Computed values

[a photodiode's simulation (drift-diffusion, with HSE06's gap and AMSET on r²SCAN's bands)] AgIn5Te8 (P-42m): photodiode bandwidth = 12.14 GHz, bandwidth-efficiency product = 12.14 GHz, saturation current density = 882.4 A/cm², quantum efficiency at 670 nm = 100 %
[HSE06] SrCa2LaNi (P4/mmm): formation energy = -0.09 eV/atom